Crystal, Symmetry, System, Method, Computed band gap [eV]
CuSn2, Pnnm, on the lattice of AuSn2, WC, 0.00